Simulation summary

## CoAl(110)/LaScO3(100) interface
r²SCAN+rVV10 results
interfacial spacing d: 2.05 Å

## Cu(001)/TiO2-terminated SrTiO3(001) interface
r²SCAN+rVV10 results
interfacial spacing d: 2.09 Å

## Sr(111)/β-gallia-structured Ga2O3(100) interface
r²SCAN+rVV10 results
interfacial spacing d: 1.23 Å

## TiAl(101)/O-terminated PdCoO2(0001) interface
r²SCAN+rVV10 results
interfacial spacing d: 1.24 Å

## Bi(0001)/BeAl2O4(100) interface
r²SCAN+rVV10 results
interfacial spacing d: 2.39 Å